First-principles data

With r²SCAN+rVV10 with HSE06 band edges, we obtain for the CaWO4(001)/Ni(111) interface an n-type SBH of 1.52 eV.
Calculations on the (21-30) facet of Co2Al5 (P63/mmc, no. 194) (non-spin-polarized) with r2SCAN yield a surface energy γ of 1.82 J m-2.
Calculations on HfTa4Fe5 (P4/mmm, no. 123) with r2SCAN yield a main component Vzz of the EFG tensor at Hf of -6.18 ×10²¹ V/m², a Hf quadrupolar asymmetry parameter ηQ of 0.00, a size of the Hf NMR quadrupolar coupling CQ of 503 MHz and a highest ν_NQR(Hf) of 108 MHz.
With r2SCAN, we obtain for CoNiCuSi (F-43m, no. 216) a 3d-projected electron count per Co site in the occupied bands of 8.0, an occupied Co 3d band centre relative to EF of -2.39 eV, a 3d-projected electron count per Ni site in the occupied bands of 8.9, an occupied Ni 3d band centre relative to EF of -2.36 eV, a 3d-projected electron count per Cu site in the occupied bands of 9.7 and an occupied Cu 3d band centre relative to EF of -3.38 eV.
Calculations on AlInP2(112) [zincblende (110)] with a cubic La2O3(110) overlayer with r²SCAN+rVV10 with HSE06 band edges yield a VBO (La2O3 − AlInP2) of -2.24 eV and a CBO (La2O3 − AlInP2) of 0.49 eV.
With r²SCAN+SOC, we obtain for KAgSe (P4/nmm) (remark: The undoped crystal's own electrons and holes change the coefficient by 10 μV/K or more up to 10¹⁸ per cm³ at 900 K, and the second set's often at heavier doping and lower temperature too. Those values hang on the gap, and on giving electrons and holes the same relaxation time. r2SCAN usually makes a gap too narrow. HSE06 gives these bands a gap of 1.34 eV) an intrinsic S at T = 600 K (DOS scattering model) of -750 μV K⁻¹ and an intrinsic S at T = 900 K (DOS scattering model) of -500 μV K⁻¹.
With r2SCAN, we obtain for TaVO5 (P21/c, no. 14) a phonon free energy Fph(50 K) of 72 meV per atom, a phonon free energy Fph(100 K) of 70 meV per atom, a phonon free energy Fph(200 K) of 59 meV per atom, a phonon free energy Fph(298 K) of 42 meV per atom, a phonon free energy Fph(600 K) of -47 meV per atom and a phonon free energy Fph(1000 K) of -220 meV per atom.
Calculations on SrMg4Sc (F-43m, no. 216) (uniaxial strain ∥ [110]: +2.4%, transverse dimensions constant) with WC yield a DOS near EF (about ±0.2 eV) of 0.881 states/eV per atom, an E_strain of 3.272 meV per atom and an axial stress under uniaxial loading (tensile positive) of 1.534 GPa.
With r²SCAN+SOC, we obtain for MgZrCo (Cmcm, no. 63) a μ_orb of Zr (spins ∥ c) of -0.001 μ_B and a μ_orb of Co (spins ∥ c) of 0.037 μ_B.
Calculations on cubic perovskite KMnF3 (Pm-3m) with rev-vdW-DF2 yield a unit-cell parameter a of 4.193 angstrom. Measurements on it find a = 4.182 Å (cubic perovskite, X-ray diffraction).
With r²SCAN+rVV10, we obtain for the (0001) surface of Sb2SeBr (R-3m) a surface ionization potential (IP) of 4.70 eV.
With r2SCAN, we obtain for Ca2Ir2GaGe3 (Cm, no. 8) a bulk modulus B0 of 75 GPa.
With r²SCAN+rVV10 with HSE06 band edges, we obtain for SrSi6N8(100) with a NaBr(100) overlayer a VBO (NaBr − SrSi6N8) of -0.503 eV and a CBO (NaBr − SrSi6N8) of 0.393 eV.
Calculations on FePdTeO6 (C2, no. 5) with r²SCAN+U yield a nearest-neighbour bond length d(Te–O) of 1.94 angstrom, a nearest-neighbour bond length d(Pd–O) of 2.00 angstrom and a nearest-neighbour bond length d(Fe–O) of 2.15 angstrom.
With r²SCAN+rVV10, we obtain for RbKAu2Te2 (P-3m1, no. 164) an ε″ (interband, 3 eV) of 4.2 and an ε″ (interband, 5 eV) of 4.6.
Calculations on Ti5NbSb2 (P-4m2, no. 115) with r2SCAN yield an avg. Im ε_inter for λ from 800 to 2500 nm of 44.
Calculations on Ag5Sn2Te7 (C2, no. 5) with r²SCAN+rVV10 yield a main component Vzz of the EFG tensor at Sn of 7.67 ×10²¹ V/m² and a Sn quadrupolar asymmetry parameter ηQ of 0.10.
Calculations on Ni4AlAs3 (P-6m2, no. 187) with r2SCAN yield a shear modulus μ of 51.1 GPa, a tensile modulus of 138 GPa, a Poisson's ratio (μ) of 0.35, a crystallographic density Dx of 7.25 g/cm³, a hydrostatic bulk modulus of 149 GPa and an A^U of 0.62.
Calculations on Rb2Na2BaBi2 (R-3m, no. 166) with r²SCAN shifted to the HSE06 gap+SOC yield a theoretical blueshift of the absorption onset from the bandgap of 0.35 eV, a direct optical absorption onset E_onset at 10 μm⁻¹ of 1.32 eV, an optical absorption coefficient for vertical transitions at a wavelength of 589 nm of 30 per μm and an ideal solar cell efficiency for a 0.5 μm thick absorber with direct absorption only of 0.9 %.
With r²SCAN+rVV10, we obtain for FrP7 (Pbcm, no. 57) a mean atomic volume of 26.8 Å^3/atom.
With r2SCAN, we obtain for LaAlS3 (Pna21) an energy above the convex hull of 2 meV per atom, a cohesion energy of 5.20 eV atom⁻¹ and a crystallographic density Dx of 3.73 g/cm³.
Calculations on electrons in hexagonal WSi2 (P6222) with r²SCAN+SOC (remark: The undoped crystal's own electrons and holes change the coefficient by 10 μV/K or more up to 10¹⁹ per cm³ at 300 K, up to 10²⁰ at 600 K and up to 10²⁰ at 900 K, and the second set's often at heavier doping and lower temperature too. Those values, of which some even have their sign reversed, hang on the gap, and on giving electrons and holes the same relaxation time. HSE06 gives these bands a gap of 0.41 eV) yield a max. power factor/τ (Seebeck magnitude ≥ 100 μV/K, T = 300 K) of 7.7 ×10¹⁰ W/(m K² s).
Calculations on rock-salt thorium monoantimonide with r²SCAN+rVV10 yield an E_f of -1.09 eV atom⁻¹.
With r²SCAN+rVV10 and r²SCAN, we obtain for defect chalcopyrite CdAl2Te4 (I-4, no. 82) a Fröhlich coupling constant α for holes of 0.659, a polaron binding energy for holes of 17 meV, a hole polaron effective mass of 0.70 mₑ and a mean energy of the longitudinal polar phonons of 26 meV.